crystal & space group & system & theory & remark & result \\
\hline
ordered Ba$_{0.5}$Ca$_{0.5}$N$_2$ & C2, No. 5 & (001) biaxial strain, ε = -1% & r2SCAN & - & lattice constant a 6.607 Å; lattice constant b 4.131 Å; lattice constant c 6.963 Å; density 4.203 g/cm³; mean distance to the nearest neighbour 1.639 Å; shortest distance from Ca to its first shell of neighbours 2.328 Å \\
SiP$_4$Se$_7$ & P$\bar{3}$m1, No. 164 & - & r²SCAN+rVV10 & - & density 4.704 g/cm³; mean distance to the nearest neighbour 2.565 Å; lattice constant a 3.655 Å; lattice constant c 21.51 Å; mean distance from the P site to its 6 nearest neighbours 2.614 Å \\
Mo$_3$Ga$_2$B$_4$ & Immm, No. 71 & - & r2SCAN & - & density 8.18 g/cm³; energy above competing phases 83 meV/atom; cohesive energy 5.57 eV/atom; states at Fermi level 0.29 per eV per atom \\
CaGa$_2$GeO$_6$ & C2/c, No. 15 & - & r2SCAN & has imaginary modes; without LO-TO splitting & top optical phonon 832 cm-1 \\
Rb$_3$Ba$_2$NpSe$_6$ & C2/m, No. 12 & - & r²SCAN+rVV10 & - & distance to the next valence band of its spin 0.06 eV \\
Pn$\bar{3}$m SiC$_2$N$_4$(110)/Pnma BaCu$_2$S$_2$(100) heterojunction & - & - & r²SCAN+rVV10 with HSE06 band edges & - & valence offset (film less substrate) -2.00 eV; conduction offset (film less substrate) 1.53 eV \\
V$_5$Ir & Cmmm, No. 65 & (0 1 0) facet, film thickness 18.7 Å & LDA & - & density of states within about 0.2 eV of the Fermi level 0.999 states/eV per atom \\
MgPt7Si2 & I4/mmm & - & r2SCAN & - & absorption of a small sphere in water (400 to 700 nm) 14 μm²/μm³; absorption of a small sphere in water (700 to 1350 nm) 3.8 μm²/μm³ \\
Sc7Te & Cmcm & (010) surface, ending in 2 Sc over Sc2Te & r2SCAN & - & outer atoms move out from slab middle (Sc) -0.18 Å \\
Pd$_5$CdP & P4/mmm, No. 123 & same cell size and shape as Pd$_5$GaP & PBEsol & - & resistivity from phonons at 300 K (in the basal plane) 10.21 μΩ cm; resistivity from phonons at 300 K (along c) 8.350 μΩ cm; electron-phonon coupling constant λ 0.190; electrons' mean free path at 300 K 16.40 nm \\
lithium zinc orthophosphate & I$\bar{4}$, No. 82 & - & MACE-MPA-0 (machine-learned potential) & - & elastic constant C44 41.88 GPa; Poisson's ratio (Hill average) 0.295; longitudinal speed of sound in a polycrystal 5.659 km/s; transverse speed of sound in a polycrystal 3.050 km/s; elastic Debye temperature 437.4 K \\
Th$_2$Re$_2$Si$_2$C & C2/m, No. 12 & n-type carriers & r²SCAN+SOC & The undoped crystal's own electrons and holes change the coefficient by 10 μV/K or more up to 10²¹ per cm³ at 300 K, up to 10²¹ at 600 K and up to 10²¹ at 900 K, and the second set's often at heavier doping and lower temperature too. Those values hang on the overlap, and on giving electrons and holes the same relaxation time. r2SCAN can close a real gap. HSE06 gives these bands no gap & Seebeck coefficient at 300 K (doping 1e+18 per cm³) -9 μV/K; Seebeck coefficient at 300 K (doping 1e+19 per cm³) -9 μV/K; Seebeck coefficient at 300 K (doping 1e+20 per cm³) -12 μV/K; Seebeck coefficient at 300 K (doping 1e+21 per cm³) -24 μV/K \\